Simulation summary

[r²SCAN] YbPdAl (Pnma, orthorhombic): volume = 20 Å³/atom
[r²SCAN] Ti3InN (C2/m, monoclinic): resistivity times mean free path along worst axis = 27.7 ×10⁻¹⁶ Ω m²
[r²SCAN] (001) MgH2Se2O8 surface (P21/c, monoclinic), terminated by a half layer of Mg, with O beneath: outer atoms move out from slab middle (Mg) = -1.23 Å
[r²SCAN] (110) Ba2SrIn surface (I-4, tetragonal), 10.0 Å film: density of states within about 0.2 eV of the Fermi level = 1.205 states/eV per atom
[r²SCAN] GeSi3O8 (P3221, trigonal), Si 2p core level, reference: silicon, in space group 227: binding energy from the valence band top = 99.74 eV, binding energy shift = 0.95 eV, initial state part of the shift = -1.66 eV, screening part of the shift = 2.61 eV
[PBEsol] ZrTiCu4In2 (P4/mmm): bulk modulus = 135 GPa
[r²SCAN] HfPb2 (Cmcm, orthorhombic): density = 13.11 g/cm³, mean distance to the nearest neighbour = 3.098 Å, lattice constant a = 4.304 Å, lattice constant b = 15.81 Å, lattice constant c = 4.416 Å, mean distance from the Pb site to its first shell of neighbours = 3.156 Å
[r2SCAN+rVV10] In21.4Sn15.5O63.1 glass (remark: a learned potential made the glass; this method failed its lab check; its conductivities tend to be low): Allen-Feldman thermal conductivity at 300 K = 0.793 W/(m K), thermal diffusivity at 300 K = 0.321 mm²/s
[r²SCAN] CaNi6Si4 (P-6m2, hexagonal): states at the Fermi level = 0.45 per eV per atom
[r2SCAN+U+rVV10] Cs2Ni5Al2O6(AsO4)2 (P-1, triclinic): formation energy = -1.9 eV/atom
[r2SCAN+U+rVV10] C4H9Li2MoNO9 (C2/m): energy above hull = 104 meV/atom, density = 2.34 g/cm³
[sX-LDA] PbCd2SSe2 (P3m1, trigonal): calculated smallest direct gap = 1.305 eV
[r2SCAN and r2SCAN+rVV10] WMoSe3S (P-6m2, hexagonal) (remark: signs depend on the cell's orientation): ions' part of the Pockels coefficient (r22) = -0.03 pm/V
[r2SCAN+rVV10] tellurantimony (Sb2Te3): mean phonon frequency = 89 cm-1, Debye temperature of the mean phonon frequency = 170 K, widest phonon gap = 0 cm-1, zero point energy = 16.5 meV/atom, isochoric specific heat at 298 K = 0.196 J/(g K); vs observed: Debye temperature = 160 K
[r²SCAN] Zr2Si (I4/mcm), dilute As solute (remark: it replaces Si; with a chemical potential of -2.48 eV for the replaced atom): heat of solution from its element = -3.26 eV
[r²SCAN] Ba2Pd6Sb (C2/m, monoclinic): permittivity at 633 nm (ε1) = 0.76, permittivity at 633 nm (ε2) = 13
[r²SCAN] CrRuAs (P-62m): net magnetic moment = 0.0 μB/atom
[r²SCAN] V2WMo3 (Cmmm, orthorhombic): permittivity at 633 nm (ε1) = -2.2, permittivity at 633 nm (ε2) = 26
[r2SCAN+rVV10] Ba3SbP (Cmmm): volume = 41 Å³/atom
[r2SCAN + SOC] beta′-MoO3 (P21/c), holes: Seebeck coefficient at 900 K (doping 1e+18 per cm³) = 819 μV/K, Seebeck coefficient at 900 K (doping 1e+19 per cm³) = 621 μV/K, Seebeck coefficient at 900 K (doping 1e+20 per cm³) = 422 μV/K, Seebeck coefficient at 900 K (doping 1e+21 per cm³) = 226 μV/K
[r2SCAN+rVV10] Sn2VO3(BO3) (P21/c, monoclinic): density = 4.64 g/cm³, energy above competing phases = 122 meV/atom, cohesive energy = 5.63 eV/atom
[r2SCAN shifted to the HSE06 gap] YSiO (R-3m): refractive index at long wavelengths = 3.00, electronic permittivity = 8.97, refractive index at 589 nm = 3.60, birefringence at long wavelengths = 0.234, birefringence at 589 nm = 0.621, onset of direct absorption at 1 per μm = 1.73 eV
[PBEsol] AgCuBi2Se4 (I-4, tetragonal), at 4 GPa: lowest optical phonon at the zone centre (negative if imaginary) = -42.99 cm⁻¹
[r²SCAN] BiZrSi2O8 (I-4m2, tetragonal): permittivity at 633 nm (ε1) = 3.6, permittivity at 633 nm (ε2) = 1.1